Calculated properties

* BaBi2B4O10 [P21/c], O vacancy, site 4e at 0.44 0.12 0.41, in the growth that favours it most: r2SCAN with HSE06 band edges (remark: further charges may be stable) E_form at the VBM (q = +2) -3.13 eV, E_form at the VBM (q = +1) -0.50 eV, E_form at the VBM (q = 0) 2.30 eV
* CdSn2As2 [C2]: r2SCAN+rVV10 theoretical band gap 0.00 eV
* CoIr5Ga4 [P4/mmm]: DFT (r2SCAN) 450 nm reflectance 49 %, 550 nm reflectance 49 %, 633 nm reflectance 52 %, 650 nm reflectance 53 %
* Pt2Mo-type VNi2 [Immm, #71], (001) surface plane, outermost layer Ni, subsurface V: DFT (r2SCAN) direction-averaged surface stress (tensile positive) 2.2 N/m
* Zn3Ga2Cr12S24 [I-4m2, #119], 300 K: DFT (r2SCAN) lattice contribution to the thermal conductivity parallel to a 17 W/mK, lattice thermal conductivity along the b axis 17 W/mK, phonon thermal conductivity parallel to c 14 W/mK
* Bi3RuO7 [C222_1, #20]: DFT (r2SCAN) mass density 8.90 g/cm^3, formation energy ΔEcp relative to the most competing phases 14 meV atom⁻¹, atomization energy per atom 4.24 eV/atom
* MgZr3O [Pm-3m, #221], point defect N_O, substituted fraction x = 1/8: DFT (PBEsol) substitution energy 1.30 eV
* Pd2Au3Al2 [C2/m, #12]: DFT (r2SCAN) cell volume per atom 15.8 A^3/atom
* La4Ni3FeO12 [P-1, #2]: hybrid DFT (HSE06) theoretical band gap 0.00 eV
* La2Mg4RhAg [Amm2]: DFT (r2SCAN) Tc assuming an effective Coulomb repulsion μ* of 0.10 0.21 K, Tc assuming an effective Coulomb repulsion μ* of 0.16 0.00 K
* Si2Te3S [Cm, #8]: r2SCAN+rVV10 and r2SCAN peak center of the strongest Raman line 146 cm⁻¹, area percentage of the strongest Raman peak 34, scattering efficiency of the strongest Raman-active phonon 6500 ×10⁻⁹ per cm per sr, total Raman scattering efficiency 19000 ×10⁻⁹ per cm per sr, orientationally averaged clamped-ion permittivity 6.21
* Sr2TaN3 [C2/c, #15], point defect Ta_i: hybrid DFT (HSE06) (remark: further charges may be stable) (−/0) thermodynamic transition level above the valence band edge 2.72 eV, (−/0) thermodynamic transition level below the conduction band edge 0.79 eV
* Sc3SnC [Pm-3m], dilute Cu solute: DFT (r2SCAN) (remark: it replaces Sn; with a chemical potential of -2.75 eV for the replaced atom) E_sol relative to the pure solute element -0.79 eV
* BiOF [R-3m, #166], shear strain of +1.5% between the [1-100] and [0001] directions: HSE06+BSE ground-state direct-exciton binding energy 0.421 eV, n at 589 nm including e–h interaction 2.341; vs measured: unstrained BiOF (zavaritskite, P4/nmm): refractive index 2.213 (at 589 nm)
* NdCuSi [P63/mmc]: DFT (r2SCAN) Im ε_inter at ħω = 0.5 eV 21, Im ε_inter at ħω = 0.75 eV 30, Im ε_inter at ħω = 1 eV 47, Im ε_inter at ħω = 1.25 eV 32, Im ε_inter at ħω = 1.5 eV 19, Im ε_inter at ħω = 2 eV 8.9
* YPd4As2 [P4_2/mnm, #136], (211) surface plane: DFT (r2SCAN) specific surface energy 1.10 J/m²